Simulation summary

InS (P63/mmc), holes; r2SCAN + SOC; largest ratio of power factor to scattering time at 300 K 6.6 ×10¹⁰ W/(m K² s); largest ratio of power factor to scattering time at 600 K 16 ×10¹⁰ W/(m K² s)
BiMnO5P (No. 14), at T = 300 K; r2SCAN+U; median phonon mean free path for heat conduction 23 nm; median group velocity vg of the heat carriers 2.3 km/s; thermal-conductivity-weighted median phonon lifetime 8.9 ps
NbF4 (I4/mmm); r2SCAN+rVV10; B/G ratio 1.53; compressional wave velocity 5.09 km/s; sound velocity vT (shear mode) 3.00 km/s; mean acoustic wave velocity 3.33 km/s; θ_Debye 420 K; minimum lattice thermal conductivity 1.1 W m-1 K-1
ScRu on diamond(001); r2SCAN; interfacial energy σ 3.12 J m⁻²
cubic LiCl(100)/orthorhombic CoAsS(010) stack; r2SCAN+rVV10 with HSE06 band edges; VBO (LiCl relative to CoAsS) -2.26 eV; CBO (LiCl relative to CoAsS) 3.85 eV
strontium calcium tantalum oxide Sr4CaTa3O12 (No. 229); r2SCAN; Ta-site field-gradient asymmetry parameter 0.00; magnitude of the Ta quadrupole coupling constant 4156 MHz; highest Ta NQR frequency 891 MHz
SrTiPt2Ga (I-4m2); PBEsol+DMFT; maximum dynamically screened moment of a d shell in the paramagnetic state 0.310 μB; max. instantaneous d moment 1.625 μB; effective mass enhancement 1.147
strontium copper arsenide SrCu2As2 (No. 129); r2SCAN; E_form -0.61 eV/atom